Calculated properties

Formula & Symmetry & Theory & Unit cell volume (Z = 4) [Å³] \\
\hline
Ta-V-Mo-Cu compound TaVMoCu & F4̄3m, #216 & PBEsol & 232.4 \\